Computed values

HSE06+SOC run on La3Ga4Cl (lanthanum gallium chloride) (I4/mcm, No. 140), hole-type charge carriers finished: Seebeck coefficient at 300 K (doping 1e+18 per cm³) = -4 μV/K, Seebeck coefficient at 300 K (doping 1e+19 per cm³) = -4 μV/K, Seebeck coefficient at 300 K (doping 1e+20 per cm³) = -4 μV/K, Seebeck coefficient at 300 K (doping 1e+21 per cm³) = -2 μV/K
r2SCAN+SOC run on La2GaN3 (C2/c), holes finished: Seebeck coefficient at 300 K (doping 1e+18 per cm³) = 596 μV/K, Seebeck coefficient at 300 K (doping 1e+19 per cm³) = 399 μV/K, Seebeck coefficient at 300 K (doping 1e+20 per cm³) = 215 μV/K, Seebeck coefficient at 300 K (doping 1e+21 per cm³) = 81 μV/K
r2SCAN+SOC run on Sn3O4 (P42/mbc), electrons finished: Seebeck coefficient at 300 K (doping 1e+18 per cm³) = -354 μV/K, Seebeck coefficient at 300 K (doping 1e+19 per cm³) = -169 μV/K, Seebeck coefficient at 300 K (doping 1e+20 per cm³) = -49 μV/K
HSE06+SOC run on SiOF2 (Pnna, No. 52), hole-type charge carriers (remark: The holes are so heavy that they may hop rather than move in bands, which the calculation assumes) finished: Seebeck coefficient at 300 K (doping 1e+18 per cm³) = 780 μV/K, Seebeck coefficient at 300 K (doping 1e+19 per cm³) = 582 μV/K, Seebeck coefficient at 300 K (doping 1e+20 per cm³) = 384 μV/K, Seebeck coefficient at 300 K (doping 1e+21 per cm³) = 193 μV/K
HSE06+SOC run on K2TiHF7 (P21/m), holes (remark: The holes are so heavy that they may hop rather than move in bands, which the calculation assumes) finished: Seebeck coefficient at 300 K (doping 1e+18 per cm³) = 858 μV/K, Seebeck coefficient at 300 K (doping 1e+19 per cm³) = 659 μV/K, Seebeck coefficient at 300 K (doping 1e+20 per cm³) = 461 μV/K, Seebeck coefficient at 300 K (doping 1e+21 per cm³) = 260 μV/K
r2SCAN+SOC run on AgPN2 (I-42d, No. 122), hole-type charge carriers finished: Seebeck coefficient at 300 K (doping 1e+18 per cm³) = 616 μV/K, Seebeck coefficient at 300 K (doping 1e+19 per cm³) = 419 μV/K, Seebeck coefficient at 300 K (doping 1e+20 per cm³) = 231 μV/K, Seebeck coefficient at 300 K (doping 1e+21 per cm³) = 114 μV/K
r2SCAN+SOC run on AgCuIn2Se4 (I-4), electrons (remark: The undoped crystal's own electrons and holes change the coefficient by 10 μV/K or more up to 10¹⁸ per cm³ at 600 K and up to 10¹⁹ at 900 K, and the second set's often at heavier doping and lower temperature too. Those values hang on the gap, and on giving electrons and holes the same relaxation time. r2SCAN usually makes a gap too narrow. HSE06 gives these bands a gap of 0.77 eV) finished: Seebeck coefficient at 300 K (doping 1e+18 per cm³) = -113 μV/K, Seebeck coefficient at 300 K (doping 1e+19 per cm³) = -47 μV/K
HSE06+SOC run on RbAsF6 (R-3, No. 148), hole-type charge carriers (remark: The holes are so heavy that they may hop rather than move in bands, which the calculation assumes) finished: Seebeck coefficient at 300 K (doping 1e+18 per cm³) = 855 μV/K, Seebeck coefficient at 300 K (doping 1e+19 per cm³) = 657 μV/K, Seebeck coefficient at 300 K (doping 1e+20 per cm³) = 458 μV/K, Seebeck coefficient at 300 K (doping 1e+21 per cm³) = 261 μV/K
HSE06+SOC run on W2MoS6 (tungsten molybdenum sulfide) (P3m1, No. 156), hole-type charge carriers finished: Seebeck coefficient at 300 K (doping 1e+18 per cm³) = 456 μV/K, Seebeck coefficient at 300 K (doping 1e+19 per cm³) = 261 μV/K, Seebeck coefficient at 300 K (doping 1e+20 per cm³) = 89 μV/K, Seebeck coefficient at 300 K (doping 1e+21 per cm³) = 33 μV/K
HSE06+SOC run on CuRhO2 (copper rhodium oxide) (P63/mmc, No. 194), electrons as charge carriers finished: Seebeck coefficient at 300 K (doping 1e+18 per cm³) = -586 μV/K, Seebeck coefficient at 300 K (doping 1e+19 per cm³) = -389 μV/K, Seebeck coefficient at 300 K (doping 1e+20 per cm³) = -198 μV/K, Seebeck coefficient at 300 K (doping 1e+21 per cm³) = -66 μV/K
r2SCAN+SOC run on 3R-WS2 (R3m, No. 160), electrons as charge carriers (remark: The undoped crystal's own electrons and holes change the coefficient by 10 μV/K or more up to 10¹⁸ per cm³ at 900 K, and the second set's often at heavier doping and lower temperature too. Those values hang on the gap, and on giving electrons and holes the same relaxation time. r2SCAN usually makes a gap too narrow. HSE06 gives these bands a gap of 1.45 eV) finished: Seebeck coefficient at 300 K (doping 1e+18 per cm³) = -515 μV/K, Seebeck coefficient at 300 K (doping 1e+19 per cm³) = -320 μV/K, Seebeck coefficient at 300 K (doping 1e+20 per cm³) = -146 μV/K, Seebeck coefficient at 300 K (doping 1e+21 per cm³) = -73 μV/K
r2SCAN+SOC run on CaSc2O4 (calcium scandium oxide) (Pnma, No. 62), electrons as charge carriers finished: Seebeck coefficient at 300 K (doping 1e+18 per cm³) = -510 μV/K, Seebeck coefficient at 300 K (doping 1e+19 per cm³) = -314 μV/K, Seebeck coefficient at 300 K (doping 1e+20 per cm³) = -139 μV/K, Seebeck coefficient at 300 K (doping 1e+21 per cm³) = -36 μV/K